* ordered HgS0.4Se0.2Te0.4 in I-4m2: Stillinger-Weber (force field) wavenumber of the lowest-lying optical phonon at the Brillouin zone centre (negative if imaginary) 33.79 cm-1
* AgB4O6F in C2, positive charge carriers (holes): HSE06 + SOC (remark: The holes are so heavy that they may hop rather than move in bands, which the calculation assumes) S (900 K, doping 1e+18 cm⁻³) 845 uV/K, S (900 K, doping 1e+19 cm⁻³) 647 uV/K, S (900 K, doping 1e+20 cm⁻³) 448 uV/K, S (900 K, doping 1e+21 cm⁻³) 246 uV/K
* Ho4In2O9 in Cmc21: HSE06 mass per unit volume 8.14 g/cm³, formation energy ΔEcp relative to the most competing phases 37 meV per atom
* NbV2(210) surface in Fd-3m: r²SCAN+rVV10 work function 3.85 eV
* zinc metavanadate in P-1: r2SCAN C11 164 GPa, C12 64.3 GPa, C13 61.8 GPa, C22 190 GPa, C23 70.4 GPa, C33 181 GPa
* amorphous Si0.7Y0.3O1.35N0.34 on GaN: r²SCAN with hybrid band edges (remark: a learned potential made the glass) valence band offset (barrier for holes from GaN into Si0.7Y0.3O1.35N0.34) 0.472 eV
* Y3RuZn8 in R3m: r2SCAN calculated energy gap 0.00 eV
* C8H4N4O2Pb in C2221, electron carriers: HSE06 + SOC (remark: The electrons are so heavy that they may hop rather than move in bands, which the calculation assumes) S (600 K, doping 1e+18 cm⁻³) -758 uV/K, S (600 K, doping 1e+19 cm⁻³) -560 uV/K, S (600 K, doping 1e+20 cm⁻³) -361 uV/K, S (600 K, doping 1e+21 cm⁻³) -160 uV/K
* DyPdSb in P63mc: r²SCAN + SOC (remark: The undoped crystal's own electrons and holes change the coefficient by 10 μV/K or more up to 10²⁰ per cm³ at 300 K, up to 10²⁰ at 600 K and up to 10²⁰ at 900 K, and the second set's often at heavier doping and lower temperature too. Those values, of which some even have their sign reversed, hang on the overlap, and on giving electrons and holes the same relaxation time. In the DFT code and without spin-orbit coupling, HSE06 gives these bands no gap) intrinsic Seebeck coefficient along the a axis at 300 K -2 uV/K, intrinsic Seebeck coefficient along the a axis at 600 K 8 uV/K, intrinsic Seebeck coefficient along the a axis at 900 K 16 uV/K, thermopower S (undoped, c direction, 300 K) -66 uV/K, thermopower S (undoped, c direction, 600 K) -81 uV/K, thermopower S (undoped, c direction, 900 K) -83 uV/K
* R-3m LiCoO2(10-14) on Pmc21 AlInN2(100) [wurtzite (11-20)]: r²SCAN+rVV10 with HSE06 band edges valence band offset of LiCoO2 with respect to AlInN2 -0.526 eV, conduction band offset of LiCoO2 with respect to AlInN2 1.21 eV
* SbS2 in Fd-3m: r²SCAN+rVV10, from the Fermi surface average plasma frequency 3.40 eV
* Sc3Sb2Te in Immm: r2SCAN electron–phonon mass-enhancement parameter λ 0.20, share of the total EPC constant due to the three lowest-frequency phonon branches 13 %, superconducting critical temperature Tc 0.00 K, anisotropic superconducting transition temperature 0.00 K, electronic specific heat coefficient γ including electron-phonon enhancement 6.3 mJ/(K² mol of formula units), total density of states at EF (spin up + spin down) 0.37 per eV per atom
* Ba2ScPaO6 in Fm-3m: r2SCAN energy above hull (E_hull) 5 meV per atom, atomization energy per atom 6.80 eV atom⁻¹, mass per unit volume 6.85 g/cm³, formation energy E_f calculated with spin–orbit coupling (SOC) -3.657 eV atom⁻¹
* Ba3In4Sn4 in Immm: r2SCAN 450 nm reflectance 60 %, 550 nm reflectance 54 %, 633 nm reflectance 57 %, 650 nm reflectance 57 %
* plutonium oxyfluoride(101) surface in P4/nmm, OF-terminated, with Pu beneath, from the bulk band edges: r2SCAN conduction band minimum below the vacuum level 2.38 eV
* NbCu2 in I4/mmm: rSCAN near-Fermi-level density of states (DOS, window half-width ≈ 0.2 eV) 0.694 states/eV per atom, average Fermi velocity 5.884 10⁵ m/s